Simulation summary

Compound	Functional	Remark	Result
orthorhombic CaZrO3(001) covered by hexagonal CaP(10-10)	r2SCAN+rVV10	-	work of separation (WoS) 1.30 J/m²; shortest film–substrate distance 2.30 Å; dipole potential step across the interface 0.283 eV
H-phase Ti2AlN(0001) covered by cubic Laves phase MgCu2(100)	r2SCAN+rVV10	-	work of separation (WoS) 3.61 J/m²; shortest film–substrate distance 2.42 Å; CPD -0.523 eV
tetragonal Si3Ge(110) [diamond structure (100)] covered by tetragonal Sr4As2O(001)	r2SCAN+rVV10	-	work of separation (WoS) 1.18 J/m²; shortest film–substrate distance 2.38 Å; dipole potential step across the interface -1.45 eV
Ccce AuSn4(010) on I4/mmm Ba2ZrO4(001)	r2SCAN+rVV10	this method failed a lab check: work of separation	work of separation (WoS) 0.70 J/m²
cubic GaP(110) covered by tetragonal ScVO4(101)	r2SCAN+rVV10	-	work of separation (WoS) 0.66 J/m²; shortest film–substrate distance 2.01 Å; dipole potential step across the interface -0.95 eV
monoclinic SrGa4O7(001) covered by tetragonal NbTe4(110)	r2SCAN+rVV10	this method failed a lab check: work of separation	work of separation (WoS) 0.45 J/m²
tetragonal MgF2(100) covered by hexagonal Tm(0001)	r2SCAN+rVV10	this method failed a lab check: work of separation	work of separation (WoS) 1.05 J/m²
TaN(11-20) [P-6m2] covered by 3C-Ag(111), lattice match 2	r2SCAN+rVV10	-	work of separation (WoS) 2.35 J/m²; shortest film–substrate distance 2.85 Å; CPD -0.227 eV